[r²SCAN+U shifted to the HSE06 gap] CrFeMg14O16 (#47): index of refraction for a-polarized light (589 nm) = 1.76, index of refraction along b at a wavelength of 589 nm = 1.76, refractive index at 589 nm for light polarized along c = 1.74